Computed values

According to HSE06, of the electrons alone, at long wavelengths, monoclinic AsO4P in P21 has a linear birefringence of 0.222 and a refractive index (RI) of 1.755.
At the r²SCAN, of the electrons alone, at long wavelengths level, rhombohedral I3O9Tl in R-3 shows a linear birefringence of 0.197 and a refractive index (RI) of 2.083.
According to r²SCAN, of the electrons alone, at long wavelengths, rhombohedral BiNaTe2 in R-3m has a linear birefringence of 1.038 and a refractive index (RI) of 3.458.
According to r²SCAN, of the electrons alone, rhombohedral BaHgO2 in R-3m has a linear birefringence of 0.271 and a refractive index (RI) of 1.863.
According to r²SCAN, of the electrons alone, at long wavelengths, tetragonal LiP2Pa in I41/amd has a linear birefringence of 0.446 and a refractive index (RI) of 3.804.
At the r²SCAN, of the electrons alone, at long wavelengths level, trigonal Ge2I2Te in P-3m1 shows a linear birefringence of 1.272 and a refractive index (RI) of 3.688.
At the r²SCAN, of the electrons alone, at long wavelengths level, InTeCl in Pm shows a linear birefringence of 0.430 and a refractive index (RI) of 2.331.
According to HSE06, of the electrons alone, at long wavelengths, rhombohedral C2CsInO6 in R-3 has a linear birefringence of 0.159 and a refractive index (RI) of 1.591.